Calculated properties

## Y3Ga2Si3 [Cmcm, orthorhombic]
r2SCAN meta-GGA results
Y 4d electron count per atom (filled states): 2.2
band center ε_4d − EF of occupied Y states: -2.33 eV
Ga 4s electron count per atom (filled states): 1.0
band center ε_4s − EF of occupied Ga states: -7.83 eV
Ga 4p electron count per atom (filled states): 2.3
band center ε_4p − EF of occupied Ga states: -3.65 eV

## CaCl2-type calcium bromide
HSE06 hybrid DFT results
computed direct gap Eg^dir: 5.85 eV

## Ta2NbCN2 [Cm]
HSE06 hybrid DFT results
E_f: -1.0 eV/atom

## orthorhombic Cu3Sn(001) on tetragonal V3B2(201)
r2SCAN+rVV10 results
work of separation W_sep: 3.23 J/m^2
shortest distance across the interface: 2.15 Å
ΔΦ (Cu3Sn relative to V3B2): -0.01 eV

## a-Si0.95N0.05 (mass density 2.368 g cm⁻³)
r2SCAN+rVV10 results
remark: a learned potential made the glass
Cahill-Pohl minimum thermal conductivity at 300 K: 1.1 W/(m·K)
Cahill-Pohl lower limit to the thermal conductivity at high T: 1.3 W/(m·K)
longitudinal acoustic (LA) sound velocity vLA: 7.80 km s⁻¹
shear wave speed: 4.44 km s⁻¹

## TaW2B [Cmcm, orthorhombic]
DFT (PBEsol) results
ρ: 17.32 g/cc
energy relative to the most stable decomposition products: 15 meV per atom
D(EF): 0.28 per eV per atom

## BaScGe [P4/nmm, tetragonal]
r2SCAN meta-GGA results
color coordinate L*: 72
CIELAB a*: -1
CIELAB b*: 0.00
CIE 1976 a,b chroma: 1

## Pb3O(OH)2I2 [C2/m, monoclinic]
r2SCAN meta-GGA results
averaged Pb self-IFC: 102 N/m
averaged O self-IFC: 260 N/m
averaged H self-IFC: 279 N/m
averaged I self-IFC: 29 N/m

## Pt12Ga3Sb [P4/mmm, tetragonal]
r2SCAN meta-GGA results
Sb 5s electron count per atom (filled states): 1.7
band center ε_5s − EF of occupied Sb states: -10.28 eV
Sb 5p electron count per atom (filled states): 3.0
band center ε_5p − EF of occupied Sb states: -6.10 eV

## Cu2CdSiTeSe3(010) surface [Cm, monoclinic]
r2SCAN meta-GGA results
surface energy γ: 0.5 J/m^2

## C8H16Mn3N6O16(110) surface [P-1, triclinic], outermost layer a half layer of H, subsurface a half layer of H and OH, from the bulk band edges
HSE06 hybrid DFT results
surface electron affinity: 2.1 eV

## Y3SbO7 [P-1, triclinic], T = 300 K
r2SCAN meta-GGA results
lattice heat conductivity: 4.4 W/(m·K)
phonon thermal conductivity of the isotopically pure crystal: 4.4 W/(m·K)
κ_lat (grain size 100 nm): 2.9 W/(m·K)
lattice heat diffusivity: 1.8 mm²/s
CV: 2.43 MJ/(m³ K)
anharmonic phonon line width in % of frequency (heat-capacity-weighted average): 2.5